Calculated properties

formula	space group	system	functional	remark	result	experimental value
tetragonal copper beryllium tin telluride (Cu2BeSnTe4)	I-4, #82	-	r2SCAN+rVV10 and r2SCAN	-	largest shear thickness coupling k2 0.1 %; largest clamped film e31f 0.10 C/m²; largest harvesting figure 0.1 GPa	-
orthorhombic In7N2PAs4	Imm2, #44	-	r2SCANh	-	theoretical gap between filled and empty levels 0.051 eV	-
CaLaMgSbO6	P21	-	r2SCANh	-	net magnetic moment 0.00 μB per atom	-
tetragonal Hf-Cu-Ga compound HfCu2Ga2	I4/mmm, #139	-	DFT-r2SCAN	-	volume 15.1 Å³ per atom	-
monoclinic Ba-Mg-Zn compound BaMg9Zn3	C2/m, #12	-	DFT-r2SCAN	-	electrons outside the atoms per formula unit 0.64	-
orthorhombic GeO2	Ama2, #40	-	DFT-r2SCAN	-	formation energy -1.74 eV per atom	GeO2 (amorphous): formation enthalpy -129.08 kcal/mol
monoclinic sodium gallium fluoride (Na3GaF6)	P21/c, #14	-	DFT-r2SCAN	-	rms displacement along one axis at 298 K (Na) 0.126 Å; rms displacement along one axis at 298 K (Ga) 0.085 Å; rms displacement along one axis at 298 K (F) 0.126 Å	-
orthorhombic zirconium tin phosphide (Zr3SnP)	Cmcm, #63	-	DFT-r2SCAN	-	electrons per atom (filled shells, P 3p) 3.6; band centre from the Fermi level (filled shells, P 3p) -4.06 eV	-
rhombohedral Cd3S2Se	R3, #146	-	DFT-HSE06	-	theoretical widest gap near the Fermi level 1.913 eV; theoretical gap between filled and empty levels 1.913 eV	-
orthorhombic Ba4Y2Cu5PdO14	Fmmm, #69	-	DFT-r2SCAN	-	magnetisation 0.026 T; spin polarisation at Fermi level -49 %	-
orthorhombic cesium yttrium cadmium selenide (CsYCdSe3)	Cmcm, #63	Cd monovacancy, in the growth environment that most promotes this defect	r2SCAN+rVV10 with HSE06 band edges	further charges may be stable	formation energy with Fermi level at valence band top (charge +4) 1.88 eV; formation energy with Fermi level at valence band top (charge +3) 1.24 eV; formation energy with Fermi level at valence band top (charge +2) 0.98 eV; formation energy with Fermi level at valence band top (charge 0) 1.53 eV; formation energy with Fermi level at valence band top (charge -1) 2.13 eV; formation energy with Fermi level at valence band top (charge -2) 3.32 eV	-
Sc2Co3Ga	P63/mmc	(10-10) surface, 12.9 Å film	DFT-HSE06	-	theoretical band gap 0.00 eV	-
monoclinic scandium cobalt antimonide (Sc2CoSb)	P21/m, #11	-	DFT-r2SCAN	-	mean Bader basin volume (Sc) 12.1 Å³; mean Bader basin volume (Co) 22.5 Å³; mean Bader basin volume (Sb) 32.7 Å³	-
trigonal lithium palladium gallium fluoride (LiPdGaF6)	P-31c, #163	-	DFT-r2SCAN	-	electron density of states mass 27 m_e; effective density of conduction states at 300 K 3.5e+21 per cm³; distance to the next conduction band of its spin 0.02 eV; hole mass 42 m_e; hole density of states mass 36 m_e; effective density of valence states at 300 K 5.4e+21 per cm³	-
hexagonal Ce-Pt-Sn compound CePtSn	P-62m, #189	-	DFT-r2SCAN	-	electrons per atom (filled shells, Sn 5s) 1.4; band centre from the Fermi level (filled shells, Sn 5s) -7.92 eV; electrons per atom (filled shells, Sn 5p) 2.7; band centre from the Fermi level (filled shells, Sn 5p) -3.17 eV	-
rhombohedral magnesium zinc titanium oxide (Mg3ZnTi4O12)	R3, #146	-	DFT-r2SCAN	-	shear modulus 88 GPa; Young's modulus 227 GPa	-
CeCu5Sn	Pnma	-	DFT-r2SCAN	-	mean Bader charge (Ce) 1.45 e; mean Bader charge (Cu) -0.25 e; mean Bader charge (Sn) -0.19 e	-
tetragonal Ca-Sc-Pt compound Ca3ScPt4	P4/mmm, #123	-	DFT-r2SCAN	-	states at Fermi level with spin-orbit coupling 0.41 per eV per atom; cohesive energy with spin-orbit coupling 4.83 eV/atom	-
rhombohedral Sc-Ir-Zn-Ga compound Sc4Ir2ZnGa	R-3m, #166	-	DFT-r2SCAN	-	colour CIELAB (L*) 65; colour CIELAB (a*) 10; colour CIELAB (b*) -4; colour CIELAB (C*) 10	-
rhombohedral sodium protactinium selenide (NaPaSe2)	R-3m, #166	-	r2SCAN+rVV10	-	permittivity at 633 nm (ε1) 1.2; permittivity at 633 nm (ε2) 4.1	-
cassiterite (SnO2)	-	Ag atom occupying a Sn lattice site	DFT-HSE06	-	transition level above valence band (+1/0) 0.86 eV; transition level below conduction band (+1/0) 1.98 eV; transition level above valence band (0/-1) 1.40 eV; transition level below conduction band (0/-1) 1.44 eV; transition level above valence band (-1/-2) 2.80 eV; transition level below conduction band (-1/-2) 0.04 eV	-
rhombohedral chromium rhodium nitride (Cr2RhN)	R3m, #160	(11-20)-oriented surface, thickness t = 8.0 Å	DFT-PBEsol	-	density of states within about 0.2 eV of the Fermi level 1.141 states/eV per atom	-
rhombohedral BaSrTeS	R3m, #160	-	r2SCAN+rVV10 and r2SCAN	-	mean longitudinal polar phonon 26 meV	-
rock-salt PbSe	Fm-3m	interstitial Se, in the growth that favours it most	r2SCAN+rVV10 with HSE06 band edges	-	formation energy with Fermi level at valence band top (charge +2) 2.18 eV; formation energy with Fermi level at valence band top (charge +1) 2.00 eV; formation energy with Fermi level at valence band top (charge 0) 1.87 eV; formation energy with Fermi level at valence band top (charge -2) 3.60 eV	-
trigonal strontium yttrium titanium oxide (Sr3YTi2O9)	P-3m1, #164	-	DFT-HSE06	-	sizes of the largest moments within atomic spheres (O) 0.21 μB	-
hexagonal Hf-Ru-Bi compound Hf6RuBi2	P-62m, #189	-	DFT-r2SCAN	-	reflectance (450 nm) 49 %; reflectance (550 nm) 52 %; reflectance (633 nm) 54 %; reflectance (650 nm) 54 %	-
tetragonal Sr-Au-Al compound SrAuAl3	I4mm, #107	-	DFT-r2SCAN	-	states at the Fermi level 0.35 per eV per atom	-
Mg2Ni2PtZn5	P4/mbm	-	DFT-r2SCAN	-	unscreened plasma energy of free electrons 4.76 eV; least unscreened plasma energy over polarisations 4.19 eV; lowest plasmon 13.92 eV; plasmonic quality −ε1/ε2 at 633 nm 0.32; sunlight absorbed by an opaque piece 35 %; daylight through a 10 nm film 26 %	-
tetragonal francium magnesium hydride (Fr2MgH4)	I4/mmm, #139	-	DFT-r2SCAN	-	electron mass (in the ab plane) 0.43 m_e; electron mass (along c) 0.40 m_e	-
monoclinic Li3CoMnGaMo2O8	P2, #3	-	r2SCAN+U	-	net magnetic moment 0.12 μB per atom	-
orthorhombic Mg-Ir-Zn compound MgIrZn	Imma, #74	-	DFT-PBEsol	-	volume 15.5 Å³ per atom	-
Hg3SiS2F6	P-3m1	-	r2SCAN + SOC	-	r2SCAN gap with the coupling 3.42 eV	-